Simulation summary

According to HSE06 with spin–orbit coupling, electrons in the conduction band of antiperovskite Sr3GeO (Pnma) has a Seebeck coefficient at 600 K (doping 1e+18 per cm³) of -479 μV/K, a Seebeck coefficient at 600 K (doping 1e+19 per cm³) of -290 μV/K and a Seebeck coefficient at 600 K (doping 1e+20 per cm³) of -133 μV/K.

According to r2SCAN meta-GGA, Zn2NaRb3F8 (P-3m1) has a mean Bader basin volume (Rb) of 25.5 Å³, a mean Bader basin volume (Na) of 7.7 Å³, a mean Bader basin volume (Zn) of 11.3 Å³ and a mean Bader basin volume (F) of 17.0 Å³.

According to r2SCAN meta-GGA, NiSrGe (Pnma) has an interband ε2 (0.5 eV) of 55, an interband ε2 (0.75 eV) of 49, an interband ε2 (1 eV) of 28, an interband ε2 (1.25 eV) of 20, an interband ε2 (1.5 eV) of 12 and an interband ε2 (2 eV) of 11.

At the r2SCAN+DMFT at 600 K level, Ti6CN3 (P21/m) shows a magnetic ions' share of the states at the poorer edge of the gap by DMFT, taken as 0 if there is no gap or a wide band sets it of 0.00 %.

At the r2SCAN+U level, AmCrO3 (Pnma) shows an other spins edge below the valence band top of 1.13 eV and an other spins edge above the conduction band bottom of 1.52 eV.

According to DFT (PBEsol), AgRbTe (P-6m2) has an elastic Debye temperature of 171.8 K.

According to r2SCAN+U, Bi6PuO12 (P-1) has a mean Bader charge (Bi) of 1.94 e, a mean Bader charge (Pu) of 2.70 e and a mean Bader charge (O) of -1.19 e.

According to r2SCAN meta-GGA, Bi2AgPd6 (C2/m) has a reflectance (450 nm) of 51 %, a reflectance (550 nm) of 55 %, a reflectance (633 nm) of 58 % and a reflectance (650 nm) of 58 %.

According to DFT (PBEsol), GaMn2Co4Si (P4/nmm) (superlattice with a 2 + 2 repeat) has an energy of formation of -0.38 eV/atom.

According to r2SCAN meta-GGA, the V_Hf^× defect (next to 3 S, 2 Se and 1 Te) in Hf3S2SeTe3 (Cm) (supercell of 27 atoms) (remark: doubtful: the cell, or its vacuum, may be too small for this result) has a density of states within about 0.4 eV of the Fermi level of 0.038 states/eV per atom.

According to r2SCAN meta-GGA, VTiAlO6 (P42nm) has a field gradient Vzz (Al) of 1.33 ×10²¹ V/m², a field gradient's asymmetry (Al) of 0.21, a quadrupole coupling size (Al) of 4.73 MHz, a highest NQR line (Al) of 1.41 MHz, a field gradient Vzz (Ti) of 1.33 ×10²¹ V/m² and a field gradient's asymmetry (Ti) of 0.24.

At the r2SCAN meta-GGA level, Ga4CdAs4S (11-20) (R3m) (terminated by Ga4CdAs4S over Ga4CdAs4S) shows a tensile surface stress averaged over directions of 0.5 N/m.

According to MACE-MPA-0 (machine-learned potential), the Br_Se defect (site 2 of 2) in Zn4SSeTe2 (R3m) (1 out of 6) has a substitution energy of 0.30 eV.

At the r2SCAN+U level, MnNiZnF6 (P-31c) (evaluated at temperature T = 300 K) shows a lattice thermal conductivity (a) of 5.9 W/(m K), a lattice thermal conductivity (b) of 5.9 W/(m K) and a lattice thermal conductivity (c) of 4.6 W/(m K).

According to r2SCAN meta-GGA, PtOs2 (Cmcm) has a net moment of 0.00 μB/atom.

At the r2SCAN meta-GGA level, Sc4SnN2S (P-6m2) shows a resistivity from phonons at 300 K (in the basal plane) of 16.95 μΩ cm, a resistivity from phonons at 300 K (along c) of 226.1 μΩ cm, an electron-phonon coupling constant λ of 0.271 and an electrons' mean free path at 300 K of 7.883 nm.

At the r2SCAN+U shifted to the HSE06 gap level, CrFeCuO4 (P4122) shows a computed onset above band gap of 0.03 eV, an onset of direct absorption at 10 per μm of 2.32 eV, a direct absorption at 589 nm of 0.00 per μm and an efficiency of an ideal solar cell 0.5 μm thick by direct absorption of 17.0 %.

At the r2SCAN+rVV10 level, CaY2Te4 (Imma) (at 300 K) shows a lattice thermal conductivity (a) of 4.2 W/(m K), a lattice thermal conductivity (b) of 2.9 W/(m K) and a lattice thermal conductivity (c) of 3.6 W/(m K).

At the SevenNet-l3i5 (machine-learned potential) level, MnPt (P4/mmm) (+2.25% uniaxial deformation along [100], cell otherwise fixed) shows an energy relative to the unstrained cell of 4.972 meV/atom and a uniaxial stress, positive in tension of 4.519 GPa.

According to r2SCAN+rVV10 with HSE06 band edges, the BaMoO3(100)/KAs(001) interface (remark: this method failed a lab check: a barrier's change between two metals on one substrate) has an electron barrier of 0.15 eV and a hole barrier of 1.19 eV.

At the r2SCAN meta-GGA level, BeCeH5 (Imm2) shows an absorption of a small sphere in water (400 to 700 nm) of 6.2 μm²/μm³ and an absorption of a small sphere in water (700 to 1350 nm) of 4.3 μm²/μm³.

According to r2SCAN meta-GGA, HfLa2O5 (Cmcm) (remark: without LO-TO splitting) has a top optical phonon of 668 cm-1.

At the r2SCAN+rVV10 level, C2H10CdCl4N2 (P21/c) shows a mean phonon frequency (N) of 705 cm-1, a mean phonon frequency (H) of 1742 cm-1, a mean phonon frequency (Cd) of 104 cm-1, a mean phonon frequency (C) of 811 cm-1 and a mean phonon frequency (Cl) of 144 cm-1.

According to DFT (PBEsol), SnCdF6 (P312) has a static permittivity of 6.2.

According to r2SCAN meta-GGA, AgPdSc (Cmcm) (remark: without LO-TO splitting) has a top optical phonon of 240 cm-1.

At the HSE06 hybrid DFT level, UCaLi2F8 (I-4) shows a sizes of the largest moments within atomic spheres (U) of 1.70 μB.

According to r2SCAN+rVV10, NbP2Se8 (P-4n2) has a hole mass (in the ab plane) of 22 m_e and a hole mass (along c) of 1.2 m_e.

According to r2SCAN with HSE06 band edges, Y2C3N6 (C2/m) has a p type limit above valence band of 1.19 eV and a n type limit below conduction band of -0.19 eV.

According to G0W0 from r2SCAN (with r2SCAN's spin-orbit coupling added), Bi2Ge3O9 (P63/m) has a computed least direct gap by G0W0 with spin-orbit coupling of 5.20 eV and a computed excess of the least direct gap over the band gap by G0W0 with spin-orbit coupling of 0.00 eV.

At the r2SCAN+rVV10 level, CuLaBaSe2S (Cmcm) shows a computed band gap of 1.37 eV.

According to r2SCAN+U with spin–orbit coupling, 2H-NiBaO3 (P63/mmc) has a undoped Seebeck coefficient (900 K) of 39 μV/K.

At the r2SCAN meta-GGA level, SnPd2Ba5 (I4/mcm) (remark: metallic, and in good metals electrons carry most of the heat) shows a bulk over shear modulus of 2.44, a longitudinal sound speed of 2.63 km/s, a transverse sound speed of 1.35 km/s, a mean sound speed of 1.52 km/s, a Debye temperature of 134 K and a minimum lattice thermal conductivity of 0.26 W/(m K).